- orthorhombic HfP2S6 in #43: DFT (r2SCAN) unit cell volume (Z = 8) 1974 Å³
- SrAgZn2In in Imm2: DFT-PBEsol cell volume V (10 atoms) 219.9 Å³, volume per atom 21.99 Å³
- ilmenite-type MgGeO3 in #148: BLYP+D3(BJ) unit-cell volume (hexagonal axes, Z = 6) 302.8 Å³
- orthorhombic BaSr3Bi2O in #71: hybrid DFT (HSE06) volume of the unit cell (Z = 2) 466.8 Å³
- bcc Fe: SevenNet-l3i5 (machine-learned potential) unit cell volume 22.96 Å³, number of atoms in the cell 2
- hexagonal NaICl2 in #194: DFT-PBEsol cell volume V (Z = 2) 255.3 Å³
- orthorhombic ordered BaCd0.125Zn1.875O3 in #42: r2SCANh unit-cell volume (192 atoms) 2567 Å³
- Cs2AgSbCl6 double perovskite: rVV10 volume of the unit cell (Z = 4) 1234 Å³
- orthorhombic Ta8Pt in #69: DFT (r2SCAN) conventional cell volume (36 atoms) 632.9 Å³
- orthorhombic BaAgZn2Ga in #44: DFT (r2SCAN) cell volume 226.0 Å³, number of formula units Z 2
- Li2C2O4 in P-1: DFT (r2SCAN) cell volume 78.16 Å³, number of atoms in the cell 8
- RhBi3 in Pnma: DFT (r2SCAN) unit cell volume 444.6 Å³, number of formula units Z 4
- monoclinic CsVTe2 in #15: DFT-PBEsol volume of the conventional unit cell (16 atoms) 596.7 Å³
- LiBa3RuO6 in R-3c: DFT (r2SCAN) cell volume (hexagonal axes, Z = 6) 1024 Å³
- cubic Cs2NiF6 in #225: DFT-PBE cell volume V 748.9 Å³, number of formula units Z 4
- Zn3HgSe4 in P-43m: PET-OMAD-S (machine-learned potential) unit-cell volume 190.7 Å³, number of formula units Z 1
- orthorhombic tridymite (SiO2) in #20: DFT-PBEsol volume of the unit cell 369.1 Å³, number of formula units Z 8, volume per atom 15.38 Å³
- ZrSnS4 in I-4: DFT-PBEsol cell volume V 334.3 Å³, number of atoms in the cell 12
- orthorhombic K2Pt2Zn in #72: DFT-PBE cell volume V 597.4 Å³, number of atoms in the cell 20, volume per atom 29.87 Å³
- Be2Al2O5 in C2/m: hybrid DFT (HSE06) volume of the unit cell (36 atoms) 298.4 Å³
- orthorhombic AlB3N4 in #25: GFN1-xTB (tight binding) (remark: doubtful: it relaxed to a cell whose proportions differ from the given one's by over 8%) conventional cell volume (Z = 1) 92.91 Å³
- tetragonal CdSnO2 in #99: PBE+D3 unit cell volume 69.41 Å³, number of formula units Z 1
- tetragonal AgGa4AlSe8 in #111: r2SCAN+SOC conventional cell volume (Z = 1) 350.7 Å³
- Sc3SbO7 in P21: hybrid DFT (HSE06) unit cell volume (22 atoms) 253.4 Å³
- hexagonal YNi2ZnAl6 in #191: DFT (r2SCAN) unit cell volume 160.4 Å³, number of atoms in the cell 10, volume per atom 16.04 Å³
- trigonal Y2Zn6Sn in #164: DFT (r2SCAN) conventional cell volume (Z = 1) 167.5 Å³
- tetragonal Sn5MgS6 in #99: rev-vdW-DF2 volume of the conventional unit cell (12 atoms) 298.5 Å³
- C4H2O2SCl2 in C2/c: r2SCAN+rVV10 unit-cell volume 642.4 Å³, number of atoms in the cell 44
- monoclinic Zn3O2Te in #4: r2SCAN+rVV10 conventional cell volume (Z = 8) 772.3 Å³
- monoclinic Cs2Hg2InPb in #12: DFT (r2SCAN) unit-cell volume 430.2 Å³, number of atoms in the cell 12
- cubic MgLa3O in #221: DFT (r2SCAN) volume of the conventional unit cell (5 atoms) 134.4 Å³
- monoclinic CrVO2F6 in #8: r2SCAN+rVV10 unit-cell volume 268.2 Å³, number of formula units Z 2